Calculated properties

Within r²SCAN+SOC, free carriers (electrons) in ZrMgN2 (space group Pnma) is found to have a max. power factor/τ (T = 300 K) of 7.2 ×10¹⁰ W/(m K² s), a max. power factor/τ (T = 600 K) of 17 ×10¹⁰ W/(m K² s) and a max. power factor/τ (T = 900 K) of 29 ×10¹⁰ W/(m K² s). TlGd (space group P4/mmm) was studied in r2SCAN, where its interband imaginary permittivity ε″ at 0.5 eV equals 40, its interband imaginary permittivity ε″ at 0.75 eV equals 36, its interband imaginary permittivity ε″ at 1 eV equals 29, its interband imaginary permittivity ε″ at 1.25 eV equals 19, its interband imaginary permittivity ε″ at 1.5 eV equals 19 and its interband imaginary permittivity ε″ at 2 eV equals 20. A neutral Pd-on-La antisite in ZnPdLa2O6 (space group R-3) (30 atoms per supercell) was studied in PBEsol, where its total magnetic moment per cell equals 1 Bohr magnetons and its max. atomic spin moment ms equals 0.472 Bohr magnetons. Within r²SCAN+U, Mo3P4O14 (space group P-1) is found to have a magnetization M of 0.00 Bohr magnetons per atom. CuPt6Mg5 (space group Immm) was studied in r2SCAN, where its spectral width of the indefinite-permittivity range equals 0.00 eV and its interband ε2 averaged over 800–2500 nm equals 21. MoHfO4 (space group Cmmm) was studied in r²SCAN0, where its calculated band gap equals 2.52 eV. Within r²SCAN+U, Ta2CrO5N (space group Pc) is found to have a hull distance of 48 meV/atom, a density of 8.32 g/cm^3 and a SOC-corrected formation energy of -2.608 eV/atom. the tetragonal SnO2(110)/cubic GaP(110) heterointerface was studied in r²SCAN+rVV10 with HSE06 band edges, where its valence band offset Ev(SnO2) − Ev(GaP) equals -2.51 eV and its conduction band offset Ec(SnO2) − Ec(GaP) equals -1.87 eV. CuPbAsO4 (space group P-1) (temperature: 600, bands: hse06, doping: 19) was studied in r²SCAN's bands fitted to HSE06's (with spin-orbit coupling), where its signed HSE06+SOC energy gap of the underlying bands (negative = overlap) equals 3.05 eV. wurtzite magnesium telluride(11-20) (outermost layer MgTe, subsurface MgTe) was studied in r²SCAN+rVV10, where its surface relaxation Δz of the outer Mg atoms (relative to the slab center, outward positive) equals -0.54 angstrom and its surface relaxation Δz of the outer Te atoms (relative to the slab center, outward positive) equals 0.19 angstrom. CSe2 (space group Cmce) (at 3 GPa) was studied in DD-RSH-CAM, where its calculated band gap equals 2.60 eV. InScMg2 (space group P4/mmm) was studied in HSE06, where its average volume per atom equals 22.1 Å3/atom. Within r2SCAN, Sc4SiPTe2 (space group P2/m) is found to have a wavelength of the dip in reflectivity of 480 nm and a dip reflectivity R_dip of 35 %. Within r2SCAN, RuNb2Ta2 (space group I4/mmm) is found to have an E_f of -0.25 eV/atom. AuZr2HfN (space group P4/mmm) was studied in r2SCAN, where its spectral width of the indefinite-permittivity range equals 0.00 eV and its interband ε2 averaged over 800–2500 nm equals 19. A nanosheet of ordered Zr0.75Ti0.25Se2 (space group R-3m) (number of layers: 2) was studied in rVV10, where its cleavage energy equals 0.37 J/m^2.